Crystal & Space group & Method & Barrier to reversing the polarisation [meV per atom] \\
\hline
Ag$_{2}$GaS$_{2}$Cl & Cmc2$_{1}$ & r2SCAN+rVV10, an upper bound & 130.8 \\